Calculated properties

Task: estimate the PET-OMat-S (machine-learned potential) result for GaIn2As3 [P3m1, No. 156].
Answer: unit-cell volume (Z = 1) 166.5 Å³

Task: estimate the r2SCAN+rVV10 result for Li2C2O2N8·4H2O [P-1].
Answer: cell volume V 227.5 Å³ and number of atoms in the cell 26